{"compound": "InGaSb2", "space_group": "P3m1", "method": "PET-OMAD-S+D3(BJ) (machine-learned potential)", "volume of the conventional unit cell [Å³]": 243.0, "number of formula units Z": 2, "volume per atom [Å³]": 30.38}
{"compound": "YMgAuO3", "space_group": "Cm", "method": "r²SCAN", "volume of the conventional unit cell (36 atoms) [Å³]": 490.7}
{"compound": "SrLaIn2", "space_group": "Pmmm", "method": "r²SCAN", "volume of the conventional unit cell [Å³]": 127.9, "number of atoms in the cell": 4}
{"compound": "La2NH3", "space_group": "C2/m", "method": "r²SCAN", "volume of the conventional unit cell (Z = 4) [Å³]": 389.5, "volume per atom [Å³]": 16.23}